{"formula": "TiMn2Ga3", "sg": "Cmmm", "xc": "r2SCAN", "elastic stiffness constant C44 [GPa]": 82.8, "elastic stiffness constant C55 [GPa]": 92.4, "elastic stiffness constant C66 [GPa]": 68.5}
{"formula": "Ba7I2Br12", "sg": "P-6", "xc": "r²SCAN+rVV10", "elastic stiffness constant C11 [GPa]": 46.7, "elastic stiffness constant C12 [GPa]": 26.0, "elastic stiffness constant C13 [GPa]": 21.4, "elastic stiffness constant C33 [GPa]": 39.0, "elastic stiffness constant C44 [GPa]": 12.6}
{"formula": "laurionite (Pb(OH)Cl)", "xc": "r2SCAN", "elastic stiffness constant C44 [GPa]": 5.6, "elastic stiffness constant C55 [GPa]": 11.7, "elastic stiffness constant C66 [GPa]": 13.0}
{"formula": "TeS2", "sg": "R-3m", "xc": "r²SCAN+rVV10", "elastic stiffness constant C11 [GPa]": 100, "elastic stiffness constant C12 [GPa]": 27.3, "elastic stiffness constant C13 [GPa]": 13.5, "elastic stiffness constant C33 [GPa]": 31.0, "elastic stiffness constant C44 [GPa]": 7.3, "elastic stiffness constant C14 [GPa]": -1.7}
{"formula": "Y2GeSe", "sg": "I4_1/amd", "xc": "r²SCAN+rVV10", "elastic stiffness constant C11 [GPa]": 191, "elastic stiffness constant C12 [GPa]": 21.9, "elastic stiffness constant C13 [GPa]": 21.9, "elastic stiffness constant C33 [GPa]": 168, "elastic stiffness constant C44 [GPa]": 37.2, "elastic stiffness constant C66 [GPa]": 41.6}
{"formula": "La4Cu6MgS10", "sg": "P-1", "xc": "r2SCAN", "elastic stiffness constant C11 [GPa]": 102, "elastic stiffness constant C12 [GPa]": 59.0, "elastic stiffness constant C13 [GPa]": 55.4, "elastic stiffness constant C22 [GPa]": 151, "elastic stiffness constant C23 [GPa]": 55.8, "elastic stiffness constant C33 [GPa]": 130}
{"formula": "BaZr(PO4)2", "sg": "P-3m1", "xc": "r2SCAN", "elastic stiffness constant C11 [GPa]": 168, "elastic stiffness constant C12 [GPa]": 79.2, "elastic stiffness constant C13 [GPa]": 31.5, "elastic stiffness constant C33 [GPa]": 82.3, "elastic stiffness constant C44 [GPa]": 44.0, "elastic stiffness constant C14 [GPa]": 13.2}
{"formula": "TlMnZrF7", "sg": "Cmcm", "xc": "r²SCAN+U", "elastic stiffness constant C44 [GPa]": 17.8, "elastic stiffness constant C55 [GPa]": 15.9, "elastic stiffness constant C66 [GPa]": 22.8}